Simulation summary

Task: estimate the r2SCAN+rVV10 result for C<sub>10</sub>H<sub>8</sub>Cl<sub>2</sub>Cu<sub>2</sub>N<sub>2</sub> (P-1).
Answer: formation energy per atom -0.11 eV/atom

Task: estimate the r2SCAN result for Pt<sub>15</sub>SnZn<sub>4</sub> (P4/mmm).
Answer: CIELAB lightness L* 84, a* -2, color parameter b* 2 and CIELAB chroma 3

Q: What does r2SCAN+rVV10 give for Bi<sub>3</sub>Br<sub>4</sub>GdO<sub>4</sub> (P4mm)?
A: The Néel point is 1.7 K, the mean-field ordering temperature is 4.5 K, the Weiss constant θ is -5.7 K, the bandwidth of the spin-wave dispersion is 0.33 meV and the spin-wave velocity v<sub>sw</sub> (maximum) is 0.14 km/s.

Task: estimate the PBEsol result for AuPtZn<sub>2</sub> (P4/mmm).
Answer: density of states N(E) averaged over approximately E<sub>F</sub> ± 0.4 eV 0.275 states/eV per atom, maximum phonon frequency at Γ (simulation cell) 197.2 cm^-1 and formation energy referenced to the P4/mmm phases of PtAu<sub>3</sub> and PtZn<sub>3</sub> -229.7 meV/atom

Task: estimate the r2SCAN with HSE06 band edges result for the Au<sub>i</sub> defect in beta-silicon nitride (optimal growth conditions for forming the defect).
Answer: formation energy E<sub>f</sub> of the defect with charge +2 for a Fermi level at the top of the valence band 1.74 eV, formation energy E<sub>f</sub> of the defect with charge +1 for a Fermi level at the top of the valence band 1.64 eV, formation energy E<sub>f</sub> of the defect with charge 0 for a Fermi level at the top of the valence band 4.82 eV and formation energy E<sub>f</sub> of the defect with charge -1 for a Fermi level at the top of the valence band 8.21 eV

Task: estimate the r2SCAN result for AlCa<sub>2</sub>Cu<sub>3</sub>Ga<sub>4</sub> (P-4m2).
Answer: imaginary part of the dielectric constant due to interband transitions at 3 eV 8.9 and imaginary part of the dielectric constant due to interband transitions at 5 eV 5.8

Q: What does r2SCAN give for sodium bifluoride (NaHF<sub>2</sub>) (R-3m)?
A: The Froehlich coupling parameter of the electron polaron is 4.08, the electron-polaron binding energy E<sub>b</sub> is 370 meV, the electron-polaron mass m<sub>pol</sub> is 1.6 m_e, the Fröhlich coupling constant α for holes is 12.6 and the ⟨ħω_LO⟩ is 85 meV.

Q: What does r2SCAN give for a (01-12)-oriented surface of magnesium sulfide (MgS) (R3m) (top layer half a layer of S, then Mg, S, Mg and S, from the bulk band edges)?
A: The surface ionization potential (IP) is 7.00 eV.

Q: What does r2SCAN give for LaSnZr (P4/nmm)?
A: The density of states at the Fermi level is 0.54 per eV per atom.

Task: estimate the r2SCAN+rVV10 result for C<sub>15</sub>H<sub>21</sub>Br<sub>3</sub> (R3).
Answer: basal-plane hole effective mass 11 m_e and hole effective mass along the c axis 9.1 m_e

Task: estimate the r2SCAN+rVV10 result for Br<sub>6</sub>CsHTc (P-1).
Answer: E_above_hull 35 meV/atom, cohesive energy of the solid 2.94 eV/atom and D<sub>calc</sub> 4.51 g/cc

Task: estimate the r2SCAN result for LiHoSe2 (R-3m).
Answer: mean atomic volume 22.9 Å^3/atom

Task: estimate the HSE06 result for the Pt<sub>La</sub> defect in melt-quenched amorphous La<sub>2</sub>O<sub>3</sub> (remark: this method missed its lab check; a learned potential made the glass).
Answer: standard deviation of the vertical +1 → 0 trap level above the valence band edge, taken over sites 1.43 eV, standard deviation of the vertical 0 → +1 trap level above the valence band edge, taken over sites 0.27 eV, standard deviation of the vertical 0 → -1 trap level above the valence band edge, taken over sites 0.55 eV, standard deviation of the vertical -1 → 0 trap level above the valence band edge, taken over sites 0.11 eV, standard deviation of the vertical -2 → -1 trap level above the valence band edge, taken over sites 0.19 eV and standard deviation of the vertical -2 → -3 trap level above the valence band edge, taken over sites 0.23 eV

Q: What does r2SCAN give for CaSnTeO6 (P-31c)?
A: The Pugh's ratio B/G is 1.94, the v<sub>l</sub> is 5.87 km/s, the S-wave velocity V<sub>S</sub> is 3.25 km/s, the mean sound speed is 3.62 km/s, the Debye temperature θ<sub>D</sub> is 453 K and the minimum phonon thermal conductivity is 1.2 W/(m·K).

Q: What does HISS give for Si<sub>4</sub>Ta<sub>2</sub>TiV (Pmm2) (remark: doubtful: it relaxed to a cell whose proportions differ from the given one's by over 8%)?
A: The mean atomic volume is 14.6 Å^3/atom.

Task: estimate the r2SCAN+D3(BJ) result for As<sub>2</sub>Cl<sub>2</sub>O<sub>6</sub>Ti (P-3) (remark: doubtful).
Answer: directional harmonic mean hole mass ⟨1/m<sub>h</sub>*⟩⁻¹ 3.432 m_e

Q: What does r2SCAN+rVV10 give for CuHfO<sub>3</sub> (R3c)?
A: The magnetic moment is 0.20 μB per atom.

Task: estimate the HISS result for L12 MnNi3 (Pm-3m) (+2% uniaxial strain along [001]) (remark: doubtful: the run may have ended in a false, metastable or unconverged electronic or spin state).
Answer: lowest q = 0 optical phonon frequency ν<sub>opt</sub> (minus sign if imaginary) 203.9 cm^-1

Task: estimate the HSE06 + spin-orbit coupling result for conduction electrons in CaCu<sub>2</sub>O<sub>2</sub> (I4<sub>1</sub>/amd).
Answer: absolute Seebeck coefficient S(T = 600 K) at doping level N = 1e+18 cm⁻³ -427 μV/K, absolute Seebeck coefficient S(T = 600 K) at doping level N = 1e+19 cm⁻³ -236 μV/K and absolute Seebeck coefficient S(T = 600 K) at doping level N = 1e+20 cm⁻³ -85 μV/K

Task: estimate the r2SCAN result for O<sub>7</sub>P<sub>2</sub>PbRb<sub>2</sub> (C2/c).
Answer: main component V<sub>zz</sub> of the EFG tensor at P 6.44 ×10²¹ V/m² and EFG asymmetry (P) 0.11

Q: What does r2SCAN give for Cu<sub>2</sub>HfTe<sub>3</sub> (C2/m)?
A: The average phonon frequency is 120 cm^-1, the Debye temperature θ<sub>D</sub> from the average phonon frequency is 230 K, the widest phononic band gap is 9 cm^-1, the zero-point vibrational energy (ZPVE) is 22.3 meV/atom and the specific heat c<sub>v</sub> at 298 K is 0.211 J/g·K.

Q: What does r2SCAN give for Cu<sub>3</sub>PuSe<sub>3</sub> (R-3)?
A: The magnetic moment is 0.00 μB per atom.

Q: What does r2SCAN+rVV10 give for the Al<sub>Pt</sub> defect in BPt<sub>2</sub>Y (P3<sub>2</sub>12) (1/18 substitution) (remark: doubtful)?
A: The substitution energy is 2.32 eV.

Q: What does r2SCAN give for Ag<sub>3</sub>Sc<sub>2</sub>Sn<sub>3</sub> (Pmmm)?
A: The hyperbolic bandwidth is 0.00 eV and the average interband ε₂ between 800 and 2500 nm is 44.